Q: What does HSE06+BSE give for BeO (P42/mnm, tetragonal) (under uniaxial strain of -3% in the [100] direction, other dimensions fixed)?
A: The E_B of the lowest-lying direct exciton is 0.695 eV, the lowest optically allowed excitonic transition energy is 8.751 eV and the BSE refractive index at 589 nm is 1.752.
As measured, unstrained BeO (hexagonal, P63mc) has a refractive index of 1.72 (at 589 nm). As measured, unstrained BeO (wurtzite, P63mc) has an exciton binding energy of 175 meV, or 0.175 eV.

Task: estimate the HSE06+BSE result for SrSO4 (I41/amd, tetragonal).
Answer: E_B of the lowest-lying direct exciton 1.200 eV and BSE refractive index at 589 nm 1.697
As measured, SrSO4 (celestite, Pnma) has a refractive index of 1.62 (at 589 nm, single value).

Q: What does HSE06+BSE give for LN-type TiZnO3 (under uniaxial strain of +2.4% in the [0001] direction)?
A: The E_B of the lowest-lying direct exciton is 0.501 eV, the lowest optically allowed excitonic transition energy is 4.215 eV and the BSE refractive index at 589 nm is 2.419.

Q: What does HSE06+BSE give for AgBC4N4 (P-43m)?
A: The E_B of the lowest-lying direct exciton is 1.937 eV, the lowest optically allowed excitonic transition energy is 4.322 eV and the BSE refractive index at 589 nm is 1.712.

Q: What does HSE06+BSE give for ZrMnF6 (R-3, rhombohedral) (cell parameters taken from MnVF6)?
A: The E_B of the lowest-lying direct exciton is 1.656 eV, the lowest optically allowed excitonic transition energy is 3.898 eV and the BSE refractive index at 589 nm is 1.600.

Q: What does G0W0+BSE give for SF6 (Im-3m) (at 6 GPa)?
A: The E_B of the lowest-lying direct exciton is 4.107 eV, the lowest optically allowed excitonic transition energy is 11.05 eV and the BSE refractive index at 589 nm is 1.373.

Task: estimate the HSE06+BSE result for thortveitite-type Sc2Ge2O7 ((100) plane strained biaxially by -0.75%).
Answer: E_B of the lowest-lying direct exciton 0.898 eV, lowest optically allowed excitonic transition energy 5.540 eV and BSE refractive index at 589 nm 1.958
In the lab, unstrained Sc2Ge2O7 (C2/m) shows a refractive index of 1.847.

Q: What does G0W0+BSE give for ilmenite-type LiAsO3?
A: The E_B of the lowest-lying direct exciton is 0.927 eV, the lowest optically allowed excitonic transition energy is 6.191 eV and the BSE refractive index at 589 nm is 1.896.